According to vdW-DF3-opt2, Ge6NbTa2 [C222] has a DOS within ~0.2 eV of EF of 0.397 states/eV per atom.

At the MVS level, BaRh2Zn3 [P6/mmm] shows a DOS within ~0.2 eV of EF of 0.255 states/eV per atom.

At the AM05 level, In2Al2PSb3 [R3m] shows a DOS within ~0.2 eV of EF of 0.049 states/eV per atom.

At the PBEsol level, AsNbTi [P4/nmm] (same cell size and shape as TiNbSb) shows a DOS within ~0.2 eV of EF of 0.749 states/eV per atom.